- Al0.9375Ga0.0625As/Ge0.875Sn0.125 on Ge(110): HSE06+SOC band offset VBM(Al0.9375Ga0.0625As) − VBM(Ge0.875Sn0.125) -1.47 eV, theoretical band gap Eg of Al0.9375Ga0.0625As 1.96 eV, theoretical band gap Eg of Ge0.875Sn0.125 0.266 eV